Simulation summary

r2SCAN+SOC gives valence-band holes in Ba2InGaO5 (Imma) a maximum PF/τ at 300 K of 7.6 ×10¹⁰ W/(m K² s), a maximum PF/τ at 600 K of 14 ×10¹⁰ W/(m K² s) and a maximum PF/τ at 900 K of 20 ×10¹⁰ W/(m K² s).
the Wannier-Mott model (on r2SCAN's masses and permittivity) predicts that Zn3BeS4 (R3m) (remark: by the Wannier-Mott model) has an Eb (lowest singlet exciton, G0W0 QP levels) of 0.0728 eV.